DFT (r2SCAN) run on Co/SiO₂ (remark: a learned potential made the glass) finished: WF_eff = 4.229 eV, work function Φ of the detached electrode = 4.458 eV, rigid work of separation = 0.942 J m-2
DFT (r2SCAN) run on crystalline RhW/ZrO₂, with 4.5 interfacial O atoms per nm² (remark: a learned potential made the glass; this method failed its lab check) finished: WF_eff = 4.479 eV
DFT (r2SCAN) run on Pd₃Ca/HfO₂ (remark: a learned potential made the glass; this method failed a lab check: effective work function on HfO₂) finished: WF_eff = 4.00 eV